Computed values

CsCe<sub>2</sub>CuTe<sub>4</sub> (space group Cmcm, No. 63)
functional: r²SCAN+rVV10
band centre from the valence band top (filled shells, Cu 3d): -2.09 eV
electrons per atom (filled shells, Te 5s): 1.7
band centre from the valence band top (filled shells, Te 5s): -10.82 eV
electrons per atom (filled shells, Te 5p): 4.7
band centre from the valence band top (filled shells, Te 5p): -2.35 eV

CaZrAs (space group P4/nmm, No. 129)
functional: DFT (r2SCAN)
electrons per atom (filled shells, Zr 4d): 3.3
band centre from the Fermi level (filled shells, Zr 4d): -1.51 eV
electrons per atom (filled shells, As 4s): 1.7
band centre from the Fermi level (filled shells, As 4s): -11.24 eV
electrons per atom (filled shells, As 4p): 4.4
band centre from the Fermi level (filled shells, As 4p): -3.29 eV

Ti<sub>2</sub>RuSi<sub>2</sub> (space group P4/mbm, No. 127)
functional: DFT (r2SCAN)
density: 5.787 g/cm³
mean distance to the nearest neighbour: 2.453 Å
lattice constant a: 6.154 Å
lattice constant c: 3.834 Å
mean distance from the Ru site to its 4 nearest neighbours: 2.388 Å

Ca<sub>2</sub>MgSnN (space group P4/mmm, No. 123)
functional: DFT (r2SCAN)
shear modulus: 46.5 GPa
Young's modulus: 112 GPa
Poisson ratio: 0.20
density: 3.73 g/cm³
hydrostatic bulk modulus: 61.2 GPa
universal anisotropy index: 0.63

Tl<sub>2</sub>CaThTe<sub>4</sub> (space group P2/m, No. 10)
functional: r²SCAN+rVV10
nearest neighbours (Th–Te): 3.10 Å
nearest neighbours (Ca–Te): 3.18 Å
nearest neighbours (Tl–Te): 3.41 Å

Ca<sub>2</sub>PtO<sub>4</sub> (space group Pbam, No. 55), n-type carriers
functional: r²SCAN + spin-orbit coupling
Seebeck coefficient at 600 K (doping 1e+18 per cm³): -738 μV/K
Seebeck coefficient at 600 K (doping 1e+19 per cm³): -540 μV/K
Seebeck coefficient at 600 K (doping 1e+20 per cm³): -343 μV/K
Seebeck coefficient at 600 K (doping 1e+21 per cm³): -155 μV/K

SmGd<sub>3</sub>Al<sub>4</sub>O<sub>12</sub> (space group Pm, No. 6)
functional: DFT (r2SCAN)
net moment without the 4f moments of Sm: 7 μB per formula unit
magnetisation without the 4f moments of Sm: 0.39 T

AgGa<sub>2</sub>Al (space group R3m, No. 160)
functional: DFT (r2SCAN)
electrons per atom (filled shells, Ag 4d): 9.8
band centre from the Fermi level (filled shells, Ag 4d): -5.53 eV
electrons per atom (filled shells, Ga 4s): 1.2
band centre from the Fermi level (filled shells, Ga 4s): -5.89 eV
electrons per atom (filled shells, Ga 4p): 2.1
band centre from the Fermi level (filled shells, Ga 4p): -4.21 eV

La<sub>5</sub>Co<sub>2</sub>Pt (space group I4/mcm, No. 140)
functional: DFT (r2SCAN)
volume: 25 Å³ per atom

Rb<sub>3</sub>(B<sub>12</sub>H<sub>12</sub>)I (space group R-3m, No. 166)
functional: DFT (r2SCAN)
static permittivity: 7

Si2N2O (space group Cmc21), B on Si's site next to C on N's site
functional: PBE0
remark: B_Si–C_N can rearrange into a lower defect
transition level above valence band (0/-1): 1.85 eV
transition level above valence band (-1/-2): 4.50 eV

C<sub>3</sub>H<sub>4</sub>FeO<sub>5</sub> (space group Pc, No. 7)
functional: hybrid DFT (HSE06)
calculated band gap: 2.9 eV

Mn3OF5 (space group C2/m)
functional: r²SCAN+U
electron mass (at 22° from the normal to the ab plane): 2.7 m_e
electron mass (at 8° from [10−1]): 6.9 m_e

Sr<sub>2</sub>Pt(OH)<sub>2</sub>S<sub>2</sub> (space group P2<sub>1</sub>/c, No. 14)
functional: DFT (r2SCAN)
volume: 17 Å³ per atom

AsTeSe<sub>2</sub> (space group P1, No. 1)
functional: hybrid DFT (HSE06)
calculated band gap: 1.2 eV

Li4(O2)9 (space group P21/c)
functional: DFT (r2SCAN)
net moment: 0.3 μB per atom

SrNiSeO<sub>6</sub> (space group P312, No. 149), at a pressure of 6 GPa
functional: revTPSS
volume: 12 Å³ per atom

HfCo<sub>4</sub>As<sub>2</sub> (space group P4<sub>2</sub>/mnm, No. 136)
functional: DFT (r2SCAN)
states at the Fermi level: 0.34 per eV per atom

Mg<sub>2</sub>FePd<sub>9</sub> (space group P4/mmm, No. 123)
functional: DFT (r2SCAN)
bulk modulus: 154 GPa

HfVIr (space group Imma, No. 74)
functional: DFT (r2SCAN)
field gradient Vzz (Hf): -3.49 ×10²¹ V/m²
quadrupole coupling size (Hf): 284 MHz
highest NQR line (Hf): 56.6 MHz
field gradient Vzz (V): -2.92 ×10²¹ V/m²
field gradient's asymmetry (V): 0.03

Ba<sub>3</sub>NiS<sub>4</sub> (space group R-3c, No. 167)
functional: SCAN+rVV10
net moment: 0.2 μB per atom

HfRhPt<sub>2</sub> (space group P4/mmm, No. 123)
functional: DFT (r2SCAN)
mean Bader charge (Hf): 1.93 e
mean Bader charge (Rh): -0.38 e
mean Bader charge (Pt): -0.77 e

ScNb<sub>3</sub>O<sub>6</sub> (space group R-3c, No. 167)
functional: r²SCANh
electronic permittivity: 8.86
lowest optical vibration at Γ: 86 cm⁻¹
highest vibration at Γ, with the longitudinal shift: 737 cm⁻¹

K<sub>2</sub>NaCrBr<sub>6</sub> (space group P2<sub>1</sub>/c, No. 14)
functional: r²SCAN+U+rVV10
Curie temperature: 3.9 K
mean field temperature: 5.1 K
Curie Weiss temperature: 5.1 K
magnon bandwidth: 1.3 meV
spin wave stiffness: 7.7 meV Å²
exchange stiffness: 0.03 pJ/m